First-principles data

1. SrLaMnFeO6 (Pmma): r²SCAN+U formation energy -2.70 eV per atom
2. double perovskite Sr2AlTaO6: SevenNet-0 (machine-learned potential) formation energy -3.10 eV per atom
3. Cs2NaGaP2 (Ibam): r²SCAN+rVV10 formation energy -0.63 eV per atom
4. angelellite (Fe4As2O11) (P-1): DFT (r2SCAN) (remark: not the ground state) formation energy -1.50 eV per atom
5. Na2Pd3O4 (Immm): DFT (r2SCAN) formation energy -0.99 eV per atom
6. FeNiRh4S8 (F-43m): hybrid DFT (HSE06) (remark: doubtful: it includes the strain energy of another functional's geometry) formation energy -0.50 eV per atom
7. VSb2Se6 (P-31m): r²SCAN+rVV10 formation energy -0.45 eV per atom
8. SbSeCl (P63mc): MS1 (remark: doubtful: it includes the strain energy of another functional's geometry) formation energy -0.48 eV per atom
9. Mg5Sn3 (Cmmm): DFT (r2SCAN) formation energy -0.12 eV per atom
10. LaRhGa4SiGe (P4mm): DFT (r2SCAN) formation energy -0.54 eV per atom
11. MgPdCu (Amm2): DFT (r2SCAN) formation energy -0.46 eV per atom
12. Ca6ZrO8 (Fm-3m): DFT (r2SCAN) formation energy -3.33 eV per atom
13. MnCoB (Ima2): AM05 formation energy -0.38 eV per atom
14. CaLa2Te4 (P2/m): r²SCAN+rVV10 formation energy -1.81 eV per atom
15. Sc6SbSe4 (Cmcm): DFT (r2SCAN) formation energy -1.54 eV per atom
16. Sr2PbMnO6 (P21/c): r²SCAN+U formation energy -2.24 eV per atom
17. Hf3Pb (Cmcm): SevenNet-0 (machine-learned potential) (remark: doubtful) formation energy -0.02 eV per atom
18. Zr8Co2NiPt (P422): AM05 formation energy -0.41 eV per atom
19. Au2Ir2Te5 (Pm): r²SCAN+rVV10 formation energy -0.22 eV per atom
20. Ac3Au3As4 (I-43d): DFT (r2SCAN) formation energy -1.03 eV per atom
21. Sn6Te4Se (C2): DFT (PBEsol) formation energy -0.18 eV per atom
22. Y5Ge (C2/m): DFT (PBEsol) formation energy -0.17 eV per atom
23. Nb2VW (Fm-3m): DFT (r2SCAN) formation energy -0.01 eV per atom
24. Ta2Cr3Ga (R-3m): DFT (r2SCAN) formation energy -0.07 eV per atom
25. YAgO3 (Pbcm): DFT (r2SCAN) formation energy -2.00 eV per atom
26. Ca4Al6O12Te (I-43m): DFT (r2SCAN) formation energy -3.21 eV per atom
27. Ca2Fe6O11 (R-3m): hybrid DFT (HSE06) formation energy -1.97 eV per atom
28. CsNaMg2AsP (Imm2): DFT (PBEsol) formation energy -0.61 eV per atom
29. GeSi2 (I41/amd): DFT (PBEsol) formation energy 0.01 eV per atom
30. Ta5NbC6 (C2/m): DFT (r2SCAN) formation energy -0.68 eV per atom
31. NaAgSe (Cmme): hybrid DFT (HSE06) (remark: doubtful: it includes the strain energy of another functional's geometry) formation energy -0.70 eV per atom
32. TlMnNpBr6 (P-31c): r²SCAN+U+rVV10 formation energy -1.44 eV per atom